{"formula": "Ba3PdGa5", "sg": "P-62m", "xc": "PBEsol", "volume of the conventional unit cell (9 atoms) [Å³]": 245.5}
{"formula": "Mo3LiAsS5", "sg": "Cm", "xc": "r2SCAN", "cell volume V [Å³]": 367.0, "number of atoms in the cell": 20}